Simulation summary

Crystal  Symmetry  Method  Result
monoclinic Ag2In2SSe3  C2  r2SCAN  conventional cell volume 433.9 Å³; number of atoms in the cell 16; volume per atom 27.12 Å³
SrSnSe2  Pmm2  r²SCAN+rVV10  volume of the conventional unit cell 116.3 Å³; number of formula units Z 1